First-principles data

rhombohedral LiOsF6 (space group R-3) by r²SCAN => V/N 12.5 A^3/atom
hexagonal Mg2Zr3Pd3 (space group P63/mcm) by r²SCAN => V/N 18.8 A^3/atom